DFT-r2SCAN gives SrCu3O4 (space group Pm-3n) a magnetic moment per formula unit of 0.00 μB. r2SCAN+U predicts that NiFe2O4 (space group C2) has a magnetic moment per formula unit of 1.60 μB. DFT-r2SCAN gives CaNiAsN (space group P4/nmm) a magnetic moment per formula unit of 0.00 μB. r2SCAN+rVV10 gives spinel ZnCr$_2$O$_4$ a magnetic moment per formula unit of 0.00 μB. DFT-r2SCAN predicts that Hf2W7Bi (space group P4/mmm) has a magnetic moment per formula unit of 0.00 μB. DFT-PBEsol predicts that Sc$_3$Ti$_3$C$_5$ (space group No. 8) (remark: the magnetic order is undecided) has a magnetic moment per formula unit of 0.82 μB. DFT-r2SCAN gives ZrFeAl4 (space group P4/nmm) a magnetic moment per formula unit of 0.00 μB. r2SCAN+D4 predicts that SiPH$_6$I (space group No. 160) has a magnetic moment per formula unit of 0.00 μB.